tetragonal Li$_{2}$SrGeSe$_{4}$ in I-42m, P = 1.5 GPa by AM05 => hole eff. mass (directional harmonic avg.) 0.600 mₑ
C15 DyMn$_{2}$ by r²SCAN => modulus of rigidity 45.2 GPa, Young's modulus 107 GPa, Poisson ratio (ν) 0.18, D$_{calc}$ 7.58 g/cm^3, K 56.5 GPa, universal elastic anisotropy index 0.02 [measured: bulk modulus 63.2 GPa (C15)]